{"compound": "CsVOF3", "space_group": "P4bm", "method": "r2SCAN+rVV10", "unit cell volume (Z = 2) [Å³]": 190.1, "volume per atom [Å³]": 15.84}
{"compound": "A15 Fe", "method": "DFT-r2SCAN", "volume of the unit cell [Å³]": 95.94, "number of atoms in the cell": 8}
{"compound": "CrSiTe3", "space_group": "R-3", "method": "rev-vdW-DF2", "volume of the unit cell (hexagonal axes, 30 atoms) [Å³]": 820.5}
{"compound": "zincblende BAs", "method": "GFN1-xTB (tight binding)", "unit cell volume (Z = 4) [Å³]": 104.4}